Simulation summary

r2SCAN meta-GGA run on orthorhombic IrSrZn [#74] finished: wavelength of the dip in R(λ) = 410 nm, reflectivity at the bottom of the spectral dip = 43 %
r²SCAN+rVV10 run on Ba2Sr4Sb3F2 [I4/mmm] finished: wavelength of the dip in R(λ) = 420 nm, reflectivity at the bottom of the spectral dip = 29 %
r2SCAN meta-GGA run on trigonal Ag2Ge2LaSr [#164] finished: wavelength of the dip in R(λ) = 660 nm, reflectivity at the bottom of the spectral dip = 50 %
r2SCAN meta-GGA run on orthorhombic LaMgRu [#64] finished: wavelength of the dip in R(λ) = 720 nm, reflectivity at the bottom of the spectral dip = 44 %
r2SCAN meta-GGA run on ScZn11Ga [C2/m] finished: wavelength of the dip in R(λ) = 700 nm, reflectivity at the bottom of the spectral dip = 64 %
r2SCAN meta-GGA run on orthorhombic NbPSe [#71] finished: wavelength of the dip in R(λ) = 700 nm, reflectivity at the bottom of the spectral dip = 43 %
r2SCAN meta-GGA run on cubic AgAuCuGa [#216] finished: wavelength of the dip in R(λ) = 540 nm, reflectivity at the bottom of the spectral dip = 30 %
r2SCAN meta-GGA run on cubic Au7Zn [#225] finished: wavelength of the dip in R(λ) = 490 nm, reflectivity at the bottom of the spectral dip = 43 %
r2SCAN meta-GGA run on Ti3V [Fm-3m] finished: wavelength of the dip in R(λ) = 610 nm, reflectivity at the bottom of the spectral dip = 39 %
r2SCAN meta-GGA run on tetragonal Al4MgPd3Sr2 [#115] finished: wavelength of the dip in R(λ) = 390 nm, reflectivity at the bottom of the spectral dip = 32 %
r²SCAN+rVV10 run on orthorhombic Ca2SbZn [#38] finished: wavelength of the dip in R(λ) = 430 nm, reflectivity at the bottom of the spectral dip = 33 %
r2SCAN meta-GGA run on hexagonal AsHf3Mo3P2 [#189] finished: wavelength of the dip in R(λ) = 450 nm, reflectivity at the bottom of the spectral dip = 48 %
r2SCAN meta-GGA run on cubic AgAuMg2 [#225] finished: wavelength of the dip in R(λ) = 650 nm, reflectivity at the bottom of the spectral dip = 70 %
r2SCAN meta-GGA run on orthorhombic C4PdSc3 [#71] finished: wavelength of the dip in R(λ) = 430 nm, reflectivity at the bottom of the spectral dip = 33 %
r2SCAN meta-GGA run on tetragonal Al2Au2Dy [#129] finished: wavelength of the dip in R(λ) = 410 nm, reflectivity at the bottom of the spectral dip = 38 %
r2SCAN meta-GGA run on YScAg4 [P4/mmm] finished: wavelength of the dip in R(λ) = 390 nm, reflectivity at the bottom of the spectral dip = 36 %
r2SCAN meta-GGA run on In5Sn4Bi [P4/mmm] finished: wavelength of the dip in R(λ) = 670 nm, reflectivity at the bottom of the spectral dip = 80 %
r2SCAN meta-GGA run on orthorhombic AgGa3Mg2 [#69] finished: wavelength of the dip in R(λ) = 500 nm, reflectivity at the bottom of the spectral dip = 68 %
r2SCAN meta-GGA run on orthorhombic Ca2CuGa3 [#25] finished: wavelength of the dip in R(λ) = 420 nm, reflectivity at the bottom of the spectral dip = 37 %
r2SCAN meta-GGA run on orthorhombic Au6Cu5Mg [#71] finished: wavelength of the dip in R(λ) = 420 nm, reflectivity at the bottom of the spectral dip = 48 %
r2SCAN meta-GGA run on hexagonal HLuPb [#187] finished: wavelength of the dip in R(λ) = 700 nm, reflectivity at the bottom of the spectral dip = 41 %
r²SCAN+rVV10 run on Ba6Pt2Au [P-31m] finished: wavelength of the dip in R(λ) = 410 nm, reflectivity at the bottom of the spectral dip = 11 %
r2SCAN meta-GGA run on orthorhombic Cu5Mg6Ni [#71] finished: wavelength of the dip in R(λ) = 670 nm, reflectivity at the bottom of the spectral dip = 71 %
r2SCAN meta-GGA run on tetragonal MnNi2Pt [#123] finished: wavelength of the dip in R(λ) = 670 nm, reflectivity at the bottom of the spectral dip = 49 %